At the DFT-HSE06 level, Ir3Co (space group R-3m) shows a calculated band-gap energy of 0.00 eV.

At the DFT-r2SCAN level, LaNi2Al2 (space group P4/nmm) shows an electronic density of states at the Fermi level N(EF) of 0.75 per eV per atom.

According to DFT-HSE06, Ag2CuF5 (space group Pbam) has a calculated band-gap energy of 0.00 eV.

According to DFT-r2SCAN, the (0001) surface plane of beryllium diboride (space group P-3m1) has a surface energy γ of 0.75 J/m2.

According to r²SCAN+U, Mn5Fe(PO4)6 (space group P1) has an elastic shear modulus of 45.5 GPa, a Young's modulus (Y) of 123 GPa, a Poisson ratio (ν) of 0.35, a ρ of 3.47 g cm⁻³, a bulk modulus of 141 GPa and a universal anisotropy index (5G_V/GR + KV/KR − 6) of 1.8.

Experiment gives MoB2 (phase not stated) a formation enthalpy of -23 kcal/mol (298 K). At the DFT-r2SCAN level, β-molybdenum diboride (space group R-3m) shows an E_f of -0.45 eV/atom.

At the r²SCAN+rVV10 level, Cr2Si (space group P4_2/mmc) shows a volume of 11.6 A^3/atom.

At the r²SCAN+U level, RbMn4(PO4)3 (space group Pnnm) shows a formation energy relative to the convex hull of 0.0 meV atom⁻¹ and a ρ of 3.65 g cm⁻³.